DFT results

- FeB-type hafnium monosilicide [#62]: HSE06 with spin–orbit coupling intrinsic thermopower at 300 K -21 μV/K, intrinsic thermopower at 600 K -30 μV/K, intrinsic thermopower at 900 K -32 μV/K
- ordered Hg0.75Cd0.25Se [#31]: r2SCAN with spin–orbit coupling (remark: The undoped crystal's own electrons and holes change the coefficient by 10 μV/K or more up to 10¹⁹ per cm³ at 300 K, up to 10²⁰ at 600 K and up to 10²⁰ at 900 K, and the second set's often at heavier doping and lower temperature too. Those values, of which some even have their sign reversed, hang on the gap, and on giving electrons and holes the same relaxation time. r2SCAN can close a real gap. HSE06 gives these bands a gap of 0.21 eV) intrinsic thermopower at 300 K -81 μV/K, intrinsic thermopower at 600 K -75 μV/K, intrinsic thermopower at 900 K -72 μV/K
- AgAlGeTe4 [I-4]: r2SCAN with spin–orbit coupling (remark: The undoped crystal's own electrons and holes change the coefficient by 10 μV/K or more up to 10¹⁸ per cm³ at 600 K and up to 10¹⁹ at 900 K, and the second set's often at heavier doping and lower temperature too. Those values hang on the gap, and on giving electrons and holes the same relaxation time. r2SCAN usually makes a gap too narrow. HSE06 gives these bands a gap of 0.88 eV) intrinsic thermopower at 300 K 77 μV/K, intrinsic thermopower at 600 K -33 μV/K, intrinsic thermopower at 900 K -36 μV/K
- Cu2ZrTeS2 [C2/m]: HSE06 with spin–orbit coupling undoped Seebeck coefficient along the third-best conducting direction at 300 K -854 μV/K, undoped Seebeck coefficient along the third-best conducting direction at 600 K -560 μV/K, undoped Seebeck coefficient along the third-best conducting direction at 900 K -418 μV/K
- ZnGeAsP [I212121]: r2SCAN with spin–orbit coupling (remark: The undoped crystal's own electrons and holes change the coefficient by 10 μV/K or more up to 10¹⁸ per cm³ at 900 K, and the second set's often at heavier doping and lower temperature too. Those values hang on the gap, and on giving electrons and holes the same relaxation time. r2SCAN usually makes a gap too narrow. HSE06 gives these bands a gap of 1.60 eV) intrinsic thermopower at 600 K -273 μV/K, intrinsic thermopower at 900 K -164 μV/K
- ordered Sr0.25Ca0.75Te [#65]: r2SCAN with spin–orbit coupling intrinsic Seebeck coefficient along the a axis at 900 K -235 μV/K, Seebeck coefficient along b at zero doping and T = 900 K -242 μV/K, undoped thermopower at 900 K with ∇T along c -235 μV/K
- BaAu2GeSe2S2 [#5]: HSE06 with spin–orbit coupling intrinsic thermopower at 900 K -71 μV/K
- Pd(AsF6)2 [#2]: r2SCAN with spin–orbit coupling (remark: The undoped crystal's own electrons and holes change the coefficient by 10 μV/K or more up to 10¹⁹ per cm³ at 600 K and up to 10²⁰ at 900 K, and the second set's often at heavier doping and lower temperature too. Those values, of which some even have their sign reversed, hang on the gap, and on giving electrons and holes the same relaxation time. r2SCAN usually makes a gap too narrow. HSE06 gives these bands a gap of 2.97 eV; The holes are so heavy that they may hop rather than move in bands, which the calculation assumes) intrinsic thermopower at 600 K -699 μV/K, intrinsic thermopower at 900 K -504 μV/K